- VMg₄O₅ (C2/m, monoclinic), temperature: 300: HSE (remark: without scattering by spins) largest principal value of the lattice thermal conductivity tensor at 300 K (HSE06, phonon BTE) 33.54 W/(m·K), average isotopically pure lattice thermal conductivity at 300 K (BTE, HSE06) 28.53 W/(m·K), κ_lat (a axis, 300 K, HSE06 BTE) 26.26 W/(m·K), κ_lat along the b axis at 300 K from the phonon Boltzmann equation in HSE06 33.54 W/(m·K), lattice thermal conductivity along the c axis at 300 K (BTE, HSE06) 24.51 W/(m·K)
- Ti₂Bi₂O₇ (P2₁2₁2₁, orthorhombic): HSE largest principal value of the lattice thermal conductivity tensor at 300 K (HSE06, phonon BTE) 1.46 W/(m·K)